First-principles data

We ran HSE12 on MnRuRhGe (F-43m) and found that its lowest optical phonon at the zone centre (negative if imaginary) is 196.4 cm⁻¹.
We ran r²SCAN on gold-197 Mössbauer spectra of AgAuCd2 (Fm-3m, no. 225) and found that its quadrupole splitting (Au) is 0.00 mm/s.
When wurtzite CdS (P63mc, no. 186) (ε_[1-100] = -0.75%, uniaxial) is calculated with r²SCAN, the lowest optical phonon at the zone centre (negative if imaginary) is 41.79 cm⁻¹.
We ran r²SCAN on filled β-Mn-type Mo3NPd2 and found that its field gradient Vzz (Mo) is 6.02 ×10²¹ V/m², its field gradient's asymmetry (Mo) is 0.95, its quadrupole coupling size (Mo) is 3.20 MHz, its highest NQR line (Mo) is 0.854 MHz, its field gradient Vzz (N) is 0.34 ×10²¹ V/m² and its field gradient's asymmetry (N) is 0.00.
When CaO6SrV2 (Pmc21, no. 26) is calculated with HSE06, the electronic permittivity is 5.81, the refractive index is 2.41, the birefringence is 0.108, the reflectance below the gap is 0.171 and the electronic polarisability is 16.4 Å³ per formula unit.
We ran r2SCAN+rVV10 on Cs2UNp2Te6 (C2/m) and found that its magnetisation is 0.24 T and its spin polarisation at Fermi level is 100 %.
We ran r2SCAN+rVV10 on Br4I2OsRb2 (Fmmm, no. 69) and found that its sizes of spin moments (with spin-orbit coupling, Os) is 1.12 μB.
We ran r²SCAN on La3Zn4Zr (P4/mmm, no. 123) and found that its field gradient Vzz (Zr) is 6.82 ×10²¹ V/m², its field gradient's asymmetry (Zr) is 0.00, its quadrupole coupling size (Zr) is 29.0 MHz and its highest NQR line (Zr) is 8.70 MHz.
We ran r2SCAN+SOC on electron transport in BiCuSr (P63/mmc, no. 194) (remark: The undoped crystal's own electrons and holes change the coefficient by 10 μV/K or more up to 10²⁰ per cm³ at 300 K, up to 10²¹ at 600 K and up to 10²¹ at 900 K, and the second set's often at heavier doping and lower temperature too. Those values hang on the overlap, and on giving electrons and holes the same relaxation time. r2SCAN can close a real gap) and found that its Seebeck coefficient at 900 K (doping 1e+18 per cm³) is -21 μV/K, its Seebeck coefficient at 900 K (doping 1e+19 per cm³) is -26 μV/K, its Seebeck coefficient at 900 K (doping 1e+20 per cm³) is -75 μV/K and its Seebeck coefficient at 900 K (doping 1e+21 per cm³) is -161 μV/K.
We ran r²SCAN on GaGdO2 (R-3m, no. 166) (remark: the magnetic order is undecided) and found that its largest atomic moment is 6.85 μB, its magnetisation is 0.00 T, its size of the spin polarisation at Fermi level is 0.00 % and its lead of parallel spins over the best other order is -3 meV per magnetic atom.
We ran r²SCAN on NbRh3Al2 (P4/mmm) (on the lattice of NbRh3Ga2) (remark: without LO-TO splitting) and found that its highest zone-center phonon frequency is 364 cm-1.
When Pa2Se (P4/nmm) is calculated with r²SCAN, the volume is 24.8 Å³/atom.
We ran PET-OMAD-S (machine-learned potential) on Ag2SiSTe2 (Cmc21) and found that its formation energy is -0.10 eV/atom.
We ran PBEsol on AgCu2F8Sc (I-4, no. 82) (+2.4% biaxial strain parallel to (001)) and found that its net magnetic moment is 0.17 μB/atom.
We ran r2SCAN+U on MoNbO6Sn (P42nm, no. 102) (300 K) and found that its median free path (heat carriers) is 81 nm, its median speed (heat carriers) is 3.6 km/s and its median lifetime (heat carriers) is 19 ps.
We ran r2SCAN with HSE06 band edges on the O_{i} defect in NaO3P (P-1, no. 2) and found that its unpaired electrons (charge +1) is 1, its unpaired electrons (charge 0) is 0.00, its unpaired electrons (charge -1) is 1 and its unpaired electrons (charge -2) is 0.00.
When MnPTa (P-62m, no. 189) is calculated with r²SCAN, the reflectance (450 nm) is 51 %, the reflectance (550 nm) is 54 %, the reflectance (633 nm) is 56 % and the reflectance (650 nm) is 56 %.
We ran r²SCAN on BaCuO2(O2) (P-1) (at 300 K) and found that its median free path (heat carriers) is 22 nm, its median speed (heat carriers) is 2.2 km/s and its median lifetime (heat carriers) is 8.9 ps.
We ran r2SCAN+rVV10 on W3Se4Te2 (P-3m1) and found that its volume is 22.4 Å³/atom.
When FeNi2 (C2/m, no. 12) is calculated with r²SCAN, the resistivity times mean free path along worst axis is 12.0 ×10⁻¹⁶ Ω m² and the spin polarisation of current is 62 %.
When HfLi4MnO6 (C2, no. 5) is calculated with r2SCAN+U, the electron density of states mass is 3.1 m_e, the effective density of conduction states at 300 K is 1.4e+20 per cm³, the distance to the next conduction band of its spin is 0.18 eV, the distance to the conduction bottom of the other spin is 0.85 eV, the hole mass is 3.9 m_e and the hole density of states mass is 4.8 m_e.
When I4/mmm Ca4P2O(110) on C2/c GdNbO4(22-1), fit 2 is calculated with r2SCAN+rVV10 with HSE06 band edges (remark: 4f levels left out), the valence offset (film less substrate) is 4.06 eV and the conduction offset (film less substrate) is 0.912 eV.
When CaIrTi (P4/nmm, no. 129) is calculated with rSCAN (remark: doubtful: it includes the strain energy of another functional's geometry), the formation energy is -0.66 eV/atom.
We ran r2SCAN+U on CsTlUCl6 (P-31c) and found that its effective density of valence states at 300 K is 5.5e+20 per cm³, its distance to the next valence band of its spin is 0.00 eV and its distance to the valence top of the other spin is 1.11 eV.